Calculated properties

formula & symmetry & theory & remark & result \\
\hline
ZrCoP & #62 & HSE06+SOC & - & intrinsic electrical conductivity in the c direction divided by the relaxation time at 300 K 17 ×10¹⁸ per Ω m s; intrinsic electrical conductivity in the c direction divided by the relaxation time at 600 K 25 ×10¹⁸ per Ω m s; intrinsic electrical conductivity in the c direction divided by the relaxation time at 900 K 33 ×10¹⁸ per Ω m s \\
Ag2MgSnSe4 & I-4 & r2SCAN+SOC & The undoped crystal's own electrons and holes change the coefficient by 10 μV/K or more up to 10¹⁹ per cm³ at 900 K, and the second set's often at heavier doping and lower temperature too. Those values hang on the gap, and on giving electrons and holes the same relaxation time. r2SCAN usually makes a gap too narrow. HSE06 gives these bands a gap of 1.27 eV & relaxation-time-normalized electrical conductivity of the undoped crystal at 600 K 0.0030 ×10¹⁸ per Ω m s; relaxation-time-normalized electrical conductivity of the undoped crystal at 900 K 0.065 ×10¹⁸ per Ω m s \\